Simulation summary

| Crystal | Space group | Theory | Remark | Net moment [μB/formula unit] |
|---|---|---|---|---|
| CrCo3 | Pmmn | MS-B86bl | doubtful | 1.52 |
| cobalt selenide Co2Se3 | R-3 | MS-PBEl | another spin order may be lower | 1.12 |
| Na2PbNiO4 | I212121 | r²SCAN+U | the magnetic order is undecided | 1.2 |
| intermetallic PdGa2 | Fm-3m | DFT-r2SCAN | - | 0.00 |
| intermetallic La8CoPdPt2 | P2/m | DFT-r2SCAN | - | 0.64 |
| KSrTiOsO6 | Fddd | DFT-HSE06 | - | 0.00 |
| BaHoNi2O5 | P4/mmm | DFT-r2SCAN | 4f moments left out | 0.00 |
| thallium cadmium hafnium selenide Tl2CdHfSe4 | I-42m | r²SCAN+rVV10 | - | 0.00 |
| γ-Sn3N4 | - | DFT-r2SCAN | - | 0.00 |
| intermetallic LaY2Mn4Sn4 | Immm | DFT-HSE06 | another spin order may be lower | 16.50 |
| Li4Cr3Mn3O12 | F222 | DFT-r2SCAN | another spin order may be lower | 19.01 |
| barium lead phosphide BaPb2P2 | P-3m1 | DFT-r2SCAN | - | 0.00 |